DFT results

1. Rb2ZnBr4 (I4/mmm): LDA ΔE$_{f}$ -1.61 eV/atom
2. Mg2Zn3S4Te (R3m): PBEsol ΔE$_{f}$ -0.87 eV/atom
3. BaP$_{2}$TeO$_{8}$ (C2/m, #12): r2SCAN ΔE$_{f}$ -2.28 eV/atom
4. Th3P4-type Ti3N4 (I-43d): HSE06 ΔE$_{f}$ -1.36 eV/atom
5. Na$_{3}$TiCl$_{6}$ (P2$_{1}$/c, #14): r²SCAN+U ΔE$_{f}$ -2.01 eV/atom
6. ZnAlAsS (R3m): PET-MAD-S 1.6 (machine-learned potential) ΔE$_{f}$ -0.82 eV/atom
7. La3Ta2N5S2 (I4/mmm): r2SCAN ΔE$_{f}$ -1.88 eV/atom
8. BaSc2Sn3 (I4/mmm): r2SCAN ΔE$_{f}$ -0.52 eV/atom
9. CaAg2SiTe4 (I-42m): r²SCAN+rVV10 ΔE$_{f}$ -0.46 eV/atom
10. ScNaF$_{4}$ (P4/mmm, #123): rev-vdW-DF2 ΔE$_{f}$ -3.61 eV/atom
11. Hg$_{2}$Ni$_{3}$WO$_{8}$ (P4$_{3}$32, #212): r²SCAN+U ΔE$_{f}$ -1.24 eV/atom
12. ordered Cd$_{0.25}$Zn$_{0.75}$S (P-4m2, #115): r2SCAN ΔE$_{f}$ -0.94 eV/atom